## (102)-oriented defect chalcopyrite mercury gallium sulfide surface
DFT-r2SCAN results
surface energy: 0.5 J/m2

## (010)-oriented Ga<sub>2</sub>SSe<sub>2</sub> surface (No. 8), t<sub>film</sub> = 5.6 Å
DFT-r2SCAN results
surface energy: 0.4 J/m2

## Zn<sub>3</sub>CdS<sub>3</sub>Te (No. 156)
PET-MAD-S 1.6 (machine-learned potential) results
lowest zone-center optical phonon frequency (negative if imaginary): 40.78 cm⁻¹

## ScHfMnCo3 (R3m), double counting: fixed, bands: pbesol, kelvin: 600
PBEsol+DMFT at 600 K with a fixed double counting results
smaller of the magnetic-ion shares of the valence and conduction band edge states in DMFT, taken as 0 when no gap exists or a wide band sets it: 0.00 %